Within r2SCAN+D3(BJ), a 2D form of InSbS (C2/m, no. 12) (thickness 1 layer) is found to have a cleavage energy of 0.3 J/m2.

Within PET-MAD-S 1.6+D3(BJ) (machine-learned potential), a sheet of Sb6S4Se2Te3 (Cm) (1 layer) is found to have a cleavage energy of 0.3 J/m2.

Within rVV10, a sheet of BaBi2O4 (R-3m) (2 layers) is found to have a cleavage energy of 0.4 J/m2.

A sheet of TiSbSe4 (C2/m) (2 layers) was studied in rVV10 (remark: doubtful), where its cleavage energy equals 0.4 J/m2.

A 2D form of Si₂Te₂I (P1̄, no. 2) (4-layer-thick film) was studied in rVV10, where its cleavage energy equals 0.3 J/m2.

A sheet of Zr2TiSe6 (P-31m) (2 layers) was studied in r2SCAN+D3(BJ), where its cleavage energy equals 0.4 J/m2.

Within r2SCAN+rVV10, a 2D form of TiNiSnS₃ (P2₁/m, no. 11) (2-layer-thick film) is found to have a cleavage energy of 0.7 J/m2.

A 2D form of MoSSe (R3m, no. 160) (thickness 1 layer) was studied in rVV10, where its cleavage energy equals 0.5 J/m2.

A 2D form of CrSeI (P2₁/m, no. 11) (thickness 1 layer) was studied in r2SCAN+rVV10, where its cleavage energy equals 0.2 J/m2.

Within r2SCAN+D3(BJ), a 2D form of HfSe₅ (Cmcm, no. 63) (2-layer-thick film) (remark: doubtful) is found to have a cleavage energy of 0.3 J/m2.

A 2D form of NbSn₂S₆ (R3̄, no. 148) (2-layer-thick film) was studied in rVV10, where its cleavage energy equals 0.3 J/m2.

Within SevenNet-l3i5+D3(BJ) (machine-learned potential), a 2D form of WMo₂S₆ (Cm, no. 8) (2-layer-thick film) is found to have a cleavage energy of 0.6 J/m2.

Within r2SCAN+D3(BJ), a sheet of MgWO4 (C2/c) (1 layer) is found to have a cleavage energy of 0.4 J/m2.

A 2D form of TaSnPtS₆ (Cm, no. 8) (thickness 1 layer) was studied in rVV10, where its cleavage energy equals 0.4 J/m2.

Within rVV10, a 2D form of Ca₂MnI₆ (R3̄, no. 148) (thickness 1 layer) is found to have a cleavage energy of 0.2 J/m2.

A 2D form of Ge₃S₂I₂ (C2/m, no. 12) (2-layer-thick film) was studied in rVV10, where its cleavage energy equals 0.4 J/m2.